Calculated properties

crystal, symmetry, method, result
ZrTe₃, "P2₁/m, No. 11", r2SCAN+rVV10, unit cell volume (8 atoms) 236.1 Å³; volume per atom 29.51 Å³
Hf₂GeTiO₈, "Pmm2, No. 25", SevenNet-l3i5 (machine-learned potential), conventional cell volume (12 atoms) 130.4 Å³
TlBiO2, Pmm2, HSE06, cell volume V 357.4 Å³; number of formula units Z 4
TiBiRu2O6, R3, PBE, "unit-cell volume (hexagonal axes, 30 atoms) 359.6 Å³"
Cs₂CaCdF₆, "Fm3̄m, No. 225", r2SCAN, cell volume V 727.2 Å³; number of atoms in the cell 40
Sc₂In₂AlN₅, "R3̄m, No. 166", PBEsol, cell volume V (hexagonal axes) 334.3 Å³; number of formula units Z 3; volume per atom 11.14 Å³
Ta4Ru5, I4/mmm, r2SCAN, volume of the conventional unit cell 282.2 Å³; number of atoms in the cell 18; volume per atom 15.68 Å³
EuMgSi, Pnma, r2SCAN, unit cell volume (Z = 4) 285.1 Å³; volume per atom 23.76 Å³
ScTe₂, "P1̄, No. 2", r2SCAN, volume of the unit cell 186.4 Å³; number of formula units Z 2
Sr₆Te₄SSe, "C2/m, No. 12", r2SCAN, unit cell volume (Z = 2) 835.5 Å³
Pt2GeBi3, Pm, r2SCAN+rVV10, unit-cell volume 145.5 Å³; number of formula units Z 1
monoclinic TaTe₂, "C2/m, No. 12", r2SCAN+rVV10, cell volume (18 atoms) 480.6 Å³; volume per atom 26.70 Å³